First-principles data

Within PET-OMAD-S (machine-learned potential), Ge2SeTe [R-3m, No. 166] is found to have a unit-cell volume (hexagonal axes) of 564.7 Å³ and a number of atoms in the cell of 24. In3ZnPTe2Se2 [P1, No. 1] was studied in PET-MAD-S 1.6 (machine-learned potential), where its unit-cell volume equals 266.8 Å³ and its number of atoms in the cell equals 9. Within GGA-PBEsol, BiTe [F-43m, No. 216] is found to have a unit-cell volume (8 atoms) of 358.0 Å³ and a volume per atom of 44.76 Å³. W2KO6 [P4/mmm, No. 123] was studied in r²SCAN, where its unit-cell volume (9 atoms) equals 115.0 Å³. Al3MnNi2Y3 [P-62m, No. 189] was studied in GGA-PBEsol, where its unit-cell volume equals 162.3 Å³ and its number of formula units Z equals 1. Na4BiH [Cmc21] was studied in r²SCAN, where its unit-cell volume (Z = 4) equals 573.6 Å³ and its volume per atom equals 23.90 Å³. Within HSE, GaYMgGe2 [P3m1, No. 156] is found to have a unit-cell volume (Z = 1) of 108.9 Å³. AgGaS2 [Pmn21] was studied in PET-OMat-S (machine-learned potential), where its unit-cell volume equals 180.3 Å³ and its number of formula units Z equals 2. MoBi2O6 [I-42m, No. 121] was studied in PET-OMat-S (machine-learned potential), where its unit-cell volume equals 288.9 Å³ and its number of formula units Z equals 2. Zr4CN3 [C2/m, No. 12] was studied in GGA-PBE, where its unit-cell volume equals 199.1 Å³ and its number of atoms in the cell equals 16. Within Stillinger-Weber (force field), Zn4S2SeTe [P3m1, No. 156] is found to have a unit-cell volume (8 atoms) of 183.3 Å³ and a volume per atom of 22.91 Å³. Within GGA-PBEsol, MgSrS2 [R-3m, No. 166] is found to have a unit-cell volume (hexagonal axes) of 260.7 Å³ and a number of formula units Z of 3. Within GGA-PBEsol, InPdSc2 [F-43m, No. 216] is found to have a unit-cell volume of 300.0 Å³, a number of formula units Z of 4 and a volume per atom of 18.75 Å³. Within MACE-MPA-0 (machine-learned potential), RbKAs2F12 [P-1] is found to have a unit-cell volume of 266.1 Å³, a number of formula units Z of 1 and a volume per atom of 16.63 Å³. TaHfC2 [Pmmn, No. 59] was studied in r²SCAN, where its unit-cell volume (Z = 2) equals 93.84 Å³ and its volume per atom equals 11.73 Å³. Within MACE-MPA-0 (machine-learned potential), Mo3NbN4 [P-3m1, No. 164] is found to have a unit-cell volume (8 atoms) of 81.76 Å³ and a volume per atom of 10.22 Å³. AgCuZnSiTe4 [I-4] was studied in r²SCAN, where its unit-cell volume (16 atoms) equals 450.9 Å³. SiAs2Se5 [P-1, No. 2] was studied in r²SCAN, where its unit-cell volume equals 1863 Å³ and its number of atoms in the cell equals 64. Be2Ca3As2S2 [R-3m, No. 166] was studied in r²SCAN, where its unit-cell volume (hexagonal axes) equals 540.8 Å³, its number of atoms in the cell equals 27 and its volume per atom equals 20.03 Å³. Within PET-OMat-S (machine-learned potential), Zn3SSeTe [P3m1, No. 156] is found to have a unit-cell volume (6 atoms) of 146.3 Å³. cubic perovskite ZrSrO3 was studied in revPBE, where its unit-cell volume (Z = 1) equals 74.16 Å³ and its volume per atom equals 14.83 Å³. Li4SiGeS6 [Cm] was studied in r²SCAN, where its unit-cell volume (24 atoms) equals 470.7 Å³. Within vdW-DF3-opt2, WLiN2H2 [P3m1, No. 156] is found to have a unit-cell volume of 105.8 Å³ and a number of atoms in the cell of 12. MnReTa2 [Fm-3m, No. 225] was studied in r²SCAN, where its unit-cell volume equals 244.5 Å³ and its number of formula units Z equals 4.